Computed values

Within DFT (r2SCAN), Ta6Rh5Ir (space group Immm) is found to have a formation energy relative to the convex hull of 54 meV/atom, a cohesive energy of the solid of 7.37 eV atom⁻¹, a N(E_F) of 0.69 per eV per atom, a Sommerfeld parameter γ from the bare DOS at E_F of 19.6 mJ/(mol K²), a ρ_calc of 15.85 g/cm³ and a formation energy with SOC of -0.535 eV atom⁻¹.

Within DFT (r2SCAN), orthorhombic Au2Pd3Mn3 (space group Pmmm, No. 47) is found to have a formation energy relative to the convex hull of 21 meV/atom, a cohesive energy of the solid of 4.03 eV atom⁻¹, a N(E_F) of 0.21 per eV per atom, a Sommerfeld parameter γ from the bare DOS at E_F of 3.92 mJ/(mol K²), a ρ_calc of 11.77 g/cm³ and a formation energy with SOC of -0.440 eV atom⁻¹.

Cr3Co2N (space group P4132) was studied in DFT (r2SCAN), where its formation energy relative to the convex hull equals 152 meV/atom, its cohesive energy of the solid equals 4.25 eV atom⁻¹, its N(E_F) equals 0.46 per eV per atom, its Sommerfeld parameter γ from the bare DOS at E_F equals 6.54 mJ/(mol K²) and its ρ_calc equals 7.34 g/cm³.

Within DFT (r2SCAN), Ba5Pt2Ag (space group I4/mcm) is found to have a formation energy relative to the convex hull of 44 meV/atom, a cohesive energy of the solid of 3.62 eV atom⁻¹, a N(E_F) of 0.64 per eV per atom, a Sommerfeld parameter γ from the bare DOS at E_F of 12.08 mJ/(mol K²), a ρ_calc of 6.68 g/cm³ and a formation energy with SOC of -0.536 eV atom⁻¹.

Within DFT (r2SCAN), trigonal GaMoVC (space group P-3m1, No. 164) is found to have a formation energy relative to the convex hull of 53 meV/atom, a cohesive energy of the solid of 5.54 eV atom⁻¹, a N(E_F) of 0.42 per eV per atom, a Sommerfeld parameter γ from the bare DOS at E_F of 3.92 mJ/(mol K²) and a ρ_calc of 7.61 g/cm³.

hexagonal Rh6ScSiP3 (space group P-6, No. 174) was studied in DFT (r2SCAN), where its formation energy relative to the convex hull equals 5 meV/atom, its cohesive energy of the solid equals 5.68 eV atom⁻¹, its N(E_F) equals 0.57 per eV per atom, its Sommerfeld parameter γ from the bare DOS at E_F equals 14.7 mJ/(mol K²) and its ρ_calc equals 8.43 g/cm³.

Within r²SCAN+rVV10, rhombohedral V3TaTe8 (space group R-3m, No. 166) is found to have a formation energy relative to the convex hull of 65 meV/atom, a cohesive energy of the solid of 4.05 eV atom⁻¹, a N(E_F) of 0.51 per eV per atom, a Sommerfeld parameter γ from the bare DOS at E_F of 14.5 mJ/(mol K²), a ρ_calc of 6.89 g/cm³ and a formation energy with SOC of -0.452 eV atom⁻¹.

BaPd4Ga6 (space group P-6m2) was studied in DFT (r2SCAN), where its formation energy relative to the convex hull equals 56 meV/atom, its cohesive energy of the solid equals 3.81 eV atom⁻¹, its N(E_F) equals 0.31 per eV per atom, its Sommerfeld parameter γ from the bare DOS at E_F equals 8.0 mJ/(mol K²) and its ρ_calc equals 8.28 g/cm³.

Within DFT (r2SCAN), tetragonal Pd4Ca2As3 (space group I-4m2, No. 119) is found to have a formation energy relative to the convex hull of 9 meV/atom, a cohesive energy of the solid of 4.10 eV atom⁻¹, a N(E_F) of 0.37 per eV per atom, a Sommerfeld parameter γ from the bare DOS at E_F of 7.83 mJ/(mol K²) and a ρ_calc of 6.83 g/cm³.

Within DFT (r2SCAN), tetragonal Ga3ZnPt4Sr2 (space group P-4m2, No. 115) is found to have a formation energy relative to the convex hull of 0.0 meV/atom, a cohesive energy of the solid of 4.53 eV atom⁻¹, a N(E_F) of 0.48 per eV per atom, a Sommerfeld parameter γ from the bare DOS at E_F of 11.2 mJ/(mol K²), a ρ_calc of 10.38 g/cm³ and a formation energy with SOC of -0.874 eV atom⁻¹.

Within DFT (r2SCAN), TiMoP (space group P-62m) is found to have a formation energy relative to the convex hull of 0.0 meV/atom, a cohesive energy of the solid of 5.56 eV atom⁻¹, a N(E_F) of 0.34 per eV per atom, a Sommerfeld parameter γ from the bare DOS at E_F of 2.43 mJ/(mol K²) and a ρ_calc of 6.78 g/cm³.

monoclinic Pd2NiTe4 (space group C2/m, No. 12) was studied in DFT (r2SCAN), where its formation energy relative to the convex hull equals 34 meV/atom, its cohesive energy of the solid equals 3.41 eV atom⁻¹, its N(E_F) equals 0.48 per eV per atom, its Sommerfeld parameter γ from the bare DOS at E_F equals 7.98 mJ/(mol K²), its ρ_calc equals 8.33 g/cm³ and its formation energy with SOC equals -0.273 eV atom⁻¹.

Within r²SCAN+rVV10, rhombohedral La2SeCl2 (space group R-3m, No. 166) is found to have a formation energy relative to the convex hull of 35 meV/atom, a cohesive energy of the solid of 5.17 eV atom⁻¹, a N(E_F) of 0.44 per eV per atom, a Sommerfeld parameter γ from the bare DOS at E_F of 5.20 mJ/(mol K²) and a ρ_calc of 4.89 g/cm³.

Within DFT (r2SCAN), tetragonal InAgMg5 (space group P4/mmm, No. 123) is found to have a formation energy relative to the convex hull of 73 meV/atom, a cohesive energy of the solid of 2.03 eV atom⁻¹, a N(E_F) of 0.34 per eV per atom, a Sommerfeld parameter γ from the bare DOS at E_F of 5.67 mJ/(mol K²) and a ρ_calc of 3.64 g/cm³.

hexagonal Al3ScTh2 (space group P63/mmc, No. 194) was studied in DFT (r2SCAN), where its formation energy relative to the convex hull equals 0.0 meV/atom, its cohesive energy of the solid equals 4.87 eV atom⁻¹, its N(E_F) equals 0.44 per eV per atom, its Sommerfeld parameter γ from the bare DOS at E_F equals 6.18 mJ/(mol K²), its ρ_calc equals 7.07 g/cm³ and its formation energy with SOC equals -0.432 eV atom⁻¹.

Y2Mg3Ru2 (space group C2/m) was studied in DFT (r2SCAN), where its formation energy relative to the convex hull equals 19 meV/atom, its cohesive energy of the solid equals 3.91 eV atom⁻¹, its N(E_F) equals 0.63 per eV per atom, its Sommerfeld parameter γ from the bare DOS at E_F equals 10.43 mJ/(mol K²) and its ρ_calc equals 4.92 g/cm³.

tetragonal Sn2MgCa (space group P4/mmm, No. 123) was studied in DFT (r2SCAN), where its formation energy relative to the convex hull equals 84 meV/atom, its cohesive energy of the solid equals 3.00 eV atom⁻¹, its N(E_F) equals 0.39 per eV per atom, its Sommerfeld parameter γ from the bare DOS at E_F equals 3.64 mJ/(mol K²), its ρ_calc equals 4.95 g/cm³ and its formation energy with SOC equals -0.417 eV atom⁻¹.

Within DFT (r2SCAN), tetragonal ZrMgSc (space group P4/nmm, No. 129) is found to have a formation energy relative to the convex hull of 40 meV/atom, a cohesive energy of the solid of 3.81 eV atom⁻¹, a N(E_F) of 0.94 per eV per atom, a Sommerfeld parameter γ from the bare DOS at E_F of 6.63 mJ/(mol K²) and a ρ_calc of 3.79 g/cm³.

orthorhombic CrLiRb2S4 (space group Fddd, No. 70) was studied in r²SCAN+rVV10, where its formation energy relative to the convex hull equals 89 meV/atom, its cohesive energy of the solid equals 3.54 eV atom⁻¹, its N(E_F) equals 0.49 per eV per atom, its Sommerfeld parameter γ from the bare DOS at E_F equals 9.28 mJ/(mol K²) and its ρ_calc equals 2.82 g/cm³.

hexagonal Ga2Rh3La (space group P6/mmm, No. 191) was studied in DFT (r2SCAN), where its formation energy relative to the convex hull equals 0.0 meV/atom, its cohesive energy of the solid equals 5.19 eV atom⁻¹, its N(E_F) equals 0.53 per eV per atom, its Sommerfeld parameter γ from the bare DOS at E_F equals 7.50 mJ/(mol K²) and its ρ_calc equals 9.29 g/cm³.

monoclinic Ni6CoNb (space group C2/m, No. 12) was studied in DFT (r2SCAN), where its formation energy relative to the convex hull equals 59 meV/atom, its cohesive energy of the solid equals 4.97 eV atom⁻¹, its N(E_F) equals 0.80 per eV per atom, its Sommerfeld parameter γ from the bare DOS at E_F equals 15.12 mJ/(mol K²) and its ρ_calc equals 9.20 g/cm³.

Within DFT (r2SCAN), YCuAl (space group P-62m) is found to have a formation energy relative to the convex hull of 0.0 meV/atom, a cohesive energy of the solid of 4.35 eV atom⁻¹, a N(E_F) of 0.60 per eV per atom, a Sommerfeld parameter γ from the bare DOS at E_F of 4.23 mJ/(mol K²) and a ρ_calc of 5.22 g/cm³.

Within DFT (r2SCAN), cubic BiNb3 (space group Pm-3n, No. 223) is found to have a formation energy relative to the convex hull of 0.0 meV/atom, a cohesive energy of the solid of 5.44 eV atom⁻¹, a N(E_F) of 0.31 per eV per atom, a Sommerfeld parameter γ from the bare DOS at E_F of 2.88 mJ/(mol K²), a ρ_calc of 10.56 g/cm³ and a formation energy with SOC of -0.009 eV atom⁻¹.

Within DFT (r2SCAN), monoclinic ZnY2Ge (space group P21/m, No. 11) is found to have a formation energy relative to the convex hull of 49 meV/atom, a cohesive energy of the solid of 4.12 eV atom⁻¹, a N(E_F) of 0.61 per eV per atom, a Sommerfeld parameter γ from the bare DOS at E_F of 5.72 mJ/(mol K²) and a ρ_calc of 5.62 g/cm³.